Calculations on V4Sn3GeH4 in P-6m2 with DFT-PBEsol yield a volume of the conventional unit cell (12 atoms) of 142.1 Å³ and a volume per atom of 11.84 Å³.

Calculations on monoclinic Ta₃WB₄ in Pm with DFT-r2SCAN yield a unit cell volume (8 atoms) of 88.10 Å³.

With DFT-r2SCAN, we obtain for HfSi2P4 in R3m a unit cell volume (hexagonal axes) of 440.2 Å³ and a number of formula units Z of 3.

With DFT-PBE, we obtain for hexagonal MgMn₃Fe₃SiP₃ in P6̄m2 a cell volume (11 atoms) of 134.4 Å³ and a volume per atom of 12.22 Å³.

Calculations on orthorhombic GaAlSb₂ in Pmc2₁ with DFT-PBEsol yield a cell volume V of 231.4 Å³ and a number of formula units Z of 2.

With DFT-PBEsol, we obtain for orthorhombic Li₂SnGeSe₂S₂ in Fmm2 a conventional cell volume of 671.0 Å³ and a number of atoms in the cell of 32.

Calculations on PtP4F12 in I-43m with r2SCAN+rVV10 yield a conventional cell volume of 516.5 Å³, a number of formula units Z of 2 and a volume per atom of 15.19 Å³.

With DFT (LDA), we obtain for tetragonal CaAg₂Zn₂ in I4/mmm a volume of the conventional unit cell of 186.6 Å³ and a number of atoms in the cell of 10.

Calculations on hexagonal bismuth bromide in P6₃22 with rev-vdW-DF2 yield a unit cell volume (8 atoms) of 271.8 Å³.

Calculations on trigonal Tm₅H₄F₁₁ in P3̄m1 with DFT-r2SCAN yield a unit cell volume of 266.0 Å³, a number of atoms in the cell of 20 and a volume per atom of 13.30 Å³.

With vdW-DF3-opt2, we obtain for Zn2P2S6 in C2/m a unit cell volume of 393.4 Å³ and a number of atoms in the cell of 20.

Calculations on orthorhombic SnGeSSe in Pmc2₁ with MACE-MPA-0 (machine-learned potential) (remark: doubtful: it relaxed to a cell whose proportions differ from the given one's by over 8%) yield a unit cell volume of 202.4 Å³ and a number of atoms in the cell of 8.

With DFT-PBEsol, we obtain for tetragonal zirconium disulfide in P4₂/nmc a unit cell volume (Z = 2) of 120.2 Å³.

Calculations on trigonal SnZnSSe in P3m1 with DFT-PBE yield a unit cell volume (4 atoms) of 117.2 Å³.

Calculations on SbOCl in P21/m with r2SCAN+rVV10 yield a unit-cell volume of 131.2 Å³, a number of atoms in the cell of 6 and a volume per atom of 21.87 Å³.

With DFT-r2SCAN, we obtain for K2EuWO4(PO4) in Ibca a volume of the conventional unit cell of 1705 Å³ and a number of formula units Z of 8.